crystal & symmetry & method & result \\
\hline
orthorhombic ScNiAg$_{3}$Bi$_{3}$ & Pmm2, #25 & r²SCAN+rVV10 & volume of the unit cell 1799 Å³; number of atoms in the cell 80 \\
trigonal SrSnP$_{2}$O$_{8}$ & P-3, #147 & DFT (r2SCAN) & volume of the unit cell (Z = 1) 153.4 Å³; volume per atom 12.78 Å³ \\
rhombohedral CdPbF$_{6}$ & R-3, #148 & PET-MAD-S 1.6+D3(BJ) (machine-learned potential) & volume of the unit cell (hexagonal axes, 24 atoms) 286.8 Å³ \\
monoclinic GeSiO$_{4}$ & P2$_{1}$, #4 & PET-OMat-S (machine-learned potential) & unit-cell volume 185.6 Å³; number of formula units Z 2; volume per atom 15.46 Å³ \\
rhombohedral La$_{2}$NiVO$_{6}$ & R-3, #148 & DFT (r2SCAN) & unit cell volume (hexagonal axes) 354.3 Å³; number of formula units Z 3 \\
tetragonal Sr$_{3}$O(O$_{2}$)$_{2}$ & I4/mmm, #139 & DFT (r2SCAN) & unit cell volume (Z = 2) 241.0 Å³ \\
tetragonal TaCo$_{8}$ & I4/mmm, #139 & DFT (PBEsol) & unit cell volume 198.2 Å³; number of atoms in the cell 18; volume per atom 11.01 Å³ \\
rhombohedral ordered Hf$_{0.5}$Zr$_{0.5}$Cu$_{3}$ & R-3, #148 & MACE-MPA-0 (machine-learned potential) & unit cell volume (hexagonal axes, 24 atoms) 351.0 Å³; volume per atom 14.62 Å³ \\
hexagonal La$_{2}$Co$_{2}$Te & P6$_{3}$/mmc, #194 & DFT (r2SCAN) & cell volume V (Z = 2) 256.8 Å³ \\
monoclinic RuPN & P2$_{1}$/c, #14 & DFT (r2SCAN) & volume of the unit cell 139.7 Å³; number of formula units Z 4 \\
monoclinic ScHfZrCl$_{7}$ & C2, #5 & r²SCAN+rVV10 & unit cell volume 969.2 Å³; number of atoms in the cell 40; volume per atom 24.23 Å³ \\
Zn3Cu & P63/mmc & r²SCAN+rVV10 & unit cell volume 104.5 Å³; number of formula units Z 2 \\
tetragonal PrNi$_{2}$Si$_{2}$ & I4/mmm, #139 & DFT (r2SCAN) & unit cell volume 158.4 Å³; number of atoms in the cell 10 \\
K2V2O5 & P4/mmm & r²SCAN+U & conventional cell volume 116.8 Å³; number of formula units Z 1; volume per atom 12.98 Å³ \\
hexagonal In$_{2}$ZrC & P6$_{3}$/mmc, #194 & hybrid DFT (HSE06) & unit cell volume 150.8 Å³; number of atoms in the cell 8 \\
Ag6InSn & Fm-3m & DFT (r2SCAN) & unit cell volume (Z = 4) 595.2 Å³ \\
LaY2 & P-6m2 & DFT (PBE) & conventional cell volume (Z = 2) 205.9 Å³; volume per atom 34.31 Å³ \\
tetragonal MgCdSi$_{2}$P$_{4}$ & I-4, #82 & BEEF-vdW & unit cell volume 343.5 Å³; number of atoms in the cell 16 \\
trigonal NbSn$_{4}$S$_{6}$Se$_{4}$ & P3m1, #156 & rVV10 & unit cell volume 362.7 Å³; number of atoms in the cell 15 \\
NpGa3 & Pm-3m & hybrid DFT (HSE06) & unit cell volume (4 atoms) 77.22 Å³ \\
monoclinic La$_{4}$Ti$_{3}$O$_{8}$S$_{4}$ & C2, #5 & hybrid DFT (HSE06) & volume of the unit cell (Z = 4) 1218 Å³ \\
Y2TaMoCSi2 & Cm & hybrid DFT (HSE06) & volume of the unit cell (14 atoms) 251.5 Å³ \\
rhombohedral Ga$_{3}$Al$_{2}$N$_{2}$As$_{3}$ & R3m, #160 & DFT (PBEsol) & volume of the conventional unit cell (hexagonal axes) 535.7 Å³; number of formula units Z 3 \\
Sc4RhPdCu2 & R-3m & DFT (r2SCAN) & unit cell volume (hexagonal axes) 411.4 Å³; number of formula units Z 3; volume per atom 17.14 Å³ \\